Computed values

Ba2VN3 (space group Cmce, No. 64), native Ba interstitial / r2SCAN with HSE06 band edges (remark: further charges may be stable) / ε(2+/1+) − E_v: 2.20 eV
η-carbide-type W3Co3N / r²SCAN / μ_W: 0.08 μB
perovskite NaOsO3, evaluated at temperature T = 300 K / r²SCAN / frequency ω at which the normalized cumulative κ_L reaches 50%: 84 1/cm / frequency ω at which the normalized cumulative κ_L reaches 90%: 218 1/cm
YScO2S (space group P4mm, No. 99) / SevenNet-l3i5+D3(BJ) (machine-learned potential) / lowest zone-center optical phonon frequency (negative if imaginary): 140.8 1/cm